Mo4Ni3 in P6/mmm; r²SCAN; unit-cell volume: 92.87 Å³; number of formula units Z: 1
Mg3InSn4 in P4/mmm; r²SCAN; unit cell volume: 195.2 Å³; number of atoms in the cell: 8
Ba2Ag4Sn3P in P-4m2; GGA-PBEsol; conventional cell volume: 247.5 Å³; number of formula units Z: 1
Ni4IrPd in P4/mmm; r²SCAN; volume of the unit cell: 72.36 Å³; number of formula units Z: 1
Hf3ZrO8 in P-4m2; SevenNet-l3i5 (machine-learned potential); volume of the unit cell: 136.6 Å³; number of formula units Z: 1
Y5NiSe4 in I4/m; MACE-MPA-0 (machine-learned potential); conventional cell volume: 484.4 Å³; number of formula units Z: 2; volume per atom: 24.22 Å³
Sr3AsCl3 in Pm-3m; r2SCAN+D3(BJ); volume of the conventional unit cell: 222.3 Å³; number of formula units Z: 1
Mn4Pd3Ni in Fmmm; r²SCAN; unit cell volume (32 atoms): 461.8 Å³
Cu2HgTiSSe3 in Cm; SevenNet-l3i5+D3(BJ) (machine-learned potential); unit cell volume (16 atoms): 357.2 Å³
MgLi2SiS4 in I-42m; r²SCAN; cell volume: 321.6 Å³; number of formula units Z: 2; volume per atom: 20.10 Å³
HfTi2W in Fm-3m; r²SCAN; unit cell volume: 281.8 Å³; number of atoms in the cell: 16; volume per atom: 17.61 Å³
LiZnAs in Pnma; r²SCAN; cell volume V (12 atoms): 203.5 Å³; volume per atom: 16.96 Å³
Cs2NaAlF6 in Fm-3m; MACE-MPA-0 (machine-learned potential); cell volume V: 667.1 Å³; number of formula units Z: 4; volume per atom: 16.68 Å³
CsRb3Te2 in P-4m2; SevenNet-l3i5+D3(BJ) (machine-learned potential); conventional cell volume: 313.5 Å³; number of atoms in the cell: 6
Sc2InAlGaN5 in Cm; r²SCAN; unit-cell volume (20 atoms): 213.5 Å³
WMo3 in P4/mmm; optB88-vdW; cell volume V (4 atoms): 63.98 Å³